HSE06 hybrid DFT gives rhombohedral Ca1 Mg4 O5 in R3̄m a volume of 10.1 Å³/atom.
DFT (PBEsol) gives phi-AgIn₂ a density of states within about 0.2 eV of the Fermi level of 0.390 states/eV per atom, a Drude plasma energy (mean over directions) of 8.141 eV, a Drude plasma energy (in the basal plane) of 8.335 eV, a Drude plasma energy (along c) of 7.739 eV, a resistivity times mean free path, ρλ (mean over directions) of 9.365 10⁻¹⁶ Ω m² and a resistivity times mean free path, ρλ (in the basal plane) of 9.004 10⁻¹⁶ Ω m².
r2SCAN+rVV10 predicts that rhombohedral Ni1 O2 in R3̄m has a density of 5.17 g/cm³ and a cohesive energy of 4.46 eV/atom.
r2SCAN, of the electrons alone, at long wavelengths gives Ruddlesden–Popper Sr₃Ti₂O₇ in I4/mmm a refractive index of 2.216 and a birefringence of 0.046.
rVV10 predicts that an ultrathin sheet of monoclinic Mo1 Re1 S3 Se1 in Pm (number of layers: 3) has a cleavage energy of 0.52 J/m2.
HSE06 hybrid DFT gives monoclinic As1 Cl2 Hg2 in C2/m a computed least direct gap of 2.53 eV.
HSE06@PBE gives Al4PAs2Sb in Pmm2 (-1% uniaxial strain along [001]) a computed band gap of 1.61 eV.
r2SCAN+rVV10 predicts that orthorhombic Cl2 F1 O1 Ru1 in Immm has a volume of 20.2 Å³/atom.
r2SCAN meta-GGA predicts that monoclinic Ce1 Cl2 F6 in Cm has a computed band gap of 0.94 eV.
HSE06 hybrid DFT gives LiAg(OH)2 in C2 a net moment of 0.00 μB/atom.
r2SCAN+rVV10 gives K2Ti(BO3)2 in R-3m a density of 3.17 g/cm³, an energy above competing phases of -8 meV/atom and a cohesive energy of 6.08 eV/atom.
r2SCAN meta-GGA predicts that tetragonal Ni2 Sb1 Sc2 Sn1 in P4̄m2 has a density of 6.54 g/cm³, an energy above competing phases of -4 meV/atom, a cohesive energy of 4.68 eV/atom and a states at Fermi level of 0.61 per eV per atom.
DFT (PBEsol) predicts that antifluorite Be2B in Fm-3m has a bulk modulus of 149 GPa. Experimentally, Be2B (Fm-3m) has a bulk modulus of 124 GPa (298 K, adiabatic).
r2SCAN+rVV10 gives Li4NBr in R-3m an energy of formation of -0.90 eV/atom.
r2SCAN meta-GGA gives mackinawite (FeS) in P4/nmm (remark: or more) a hole mass in the heaviest direction of 50 mₑ.
spin-polarised G0W0 from HSE06 (with PBE+U's spin-orbit coupling added) gives tetragonal Mn3 O4 in I4₁/amd (start: HSE06) a band gap by G0W0 from HSE06 with spin-orbit coupling of 3.36 eV, a splitting of the conduction edge between the spins by G0W0 from HSE06 with spin-orbit coupling of 0.00 eV and a margin from the conduction edge up to the lowest empty d level by G0W0 from HSE06 with spin-orbit coupling of 0.00 eV.